Simulation summary

MACE-MPA-0 (machine-learned potential) predicts that orthorhombic Sc$_2$PbSb (Cmcm) has a bulk elastic modulus of 59 GPa. r2SCAN+rVV10 predicts that tetragonal Al$_2$SbP (I$\bar{4}$2d) has a bulk elastic modulus of 73 GPa. r2SCAN predicts that orthorhombic Ca$_3$C$_3$Cl$_2$ (Cmcm) has a bulk elastic modulus of 62 GPa. r2SCAN predicts that Sr3LaPd8 (R3m) has a bulk elastic modulus of 95 GPa. SevenNet-l3i5 (machine-learned potential) predicts that rhombohedral Sc$_5$Hf$_3$O$_8$ (R$\bar{3}$m) has a bulk elastic modulus of 164 GPa. LDA gives trigonal Ca$_2$TeF$_2$ (P$\bar{3}$m1) a bulk elastic modulus of 61 GPa. r2SCAN gives Fe2TiAl (Fm-3m) a bulk elastic modulus of 195 GPa. r2SCAN gives Pd5GaAs (P4/mmm) a bulk elastic modulus of 169 GPa.